Computed values

At the r2SCAN+rVV10, against HSE06's band edges level, the H interstitial in In4CdAs4Se (R3m, no. 160) shows a formation energy of interstitial H⁺ at the valence-band top of 0.99 eV.